Calculated properties

When K₂Mo₂O₃(O₂)₄·4H₂O in P1̄ is calculated with r2SCAN, the electron effective mass at 10° from the b axis is 20 m₀.